ilmenite-type ZnSnO3
functional: r2SCAN
highest zone-centre line's slope with pressure: 4.87 cm⁻¹ per GPa
highest zone-centre line's Grüneisen parameter: 1.28
slope with pressure of the highest Raman-active line: 4.87 cm⁻¹ per GPa
least Grüneisen parameter of a zone-centre line above 50 cm⁻¹: 0.45
bulk modulus under hydrostatic pressure: 166 GPa
highest vibration at Γ, without the longitudinal shift: 633 cm⁻¹

cubic LuPd2Sb [No. 225]
functional: r2SCAN
highest zone-centre line's slope with pressure: 2.33 cm⁻¹ per GPa
highest zone-centre line's Grüneisen parameter: 2.24
highest Raman-active line's slope with pressure: 2.64 cm⁻¹ per GPa
least Grüneisen parameter of a zone-centre line above 50 cm⁻¹: 2.24
bulk modulus under hydrostatic pressure: 122 GPa
highest vibration at Γ, without the longitudinal shift: 127 cm⁻¹